DFT results

TiIn3N4 (Pm) by LDA => cell volume per atom 14.5 Å3/atom
AcLaTl2Te3Se (C2/m), -1% biaxial strain in the (001) plane by HSE => calculated energy gap 1.77 eV
Ta3Te4S2 (P3m1) by r²SCAN+rVV10 => N(EF) 0.55 per eV per atom
(110)-oriented NiTeO3 surface (Pnma) by r²SCAN+U => surface energy γ 0.61 J/m2
AgSrTe2S4 (I-42m) by r²SCAN => bare conduction-electron plasma energy Ep 2.85 eV, lowest principal unscreened plasma frequency 2.63 eV, ħω of the lowest plasmon 17.53 eV, localized surface plasmon resonance quality factor −ε1/ε2 at 633 nm 0.53, total solar absorptance of an opaque surface 47 %, luminous transmittance of a 10 nm thick film 42 %
PtNb2Ta2 (Cm) by GGA-PBEsol => wavenumber of the lowest-lying optical phonon at the Brillouin zone centre (negative if imaginary) 105.2 cm^-1
Y2TiSnO6 (P21/m) by r²SCAN+rVV10 => density 5.25 g/cm3, energy above the lowest-energy combination of other phases 55 meV/atom, atomization energy per atom 6.71 eV per atom
CuIr2Sc3 (P4/mmm) by r²SCAN => Sc 3d PDOS at EF (states/eV/Sc atom) 0.39, Ir 5d PDOS at EF (states/eV/Ir atom) 0.16, Cu 3d PDOS at EF (states/eV/Cu atom) 0.12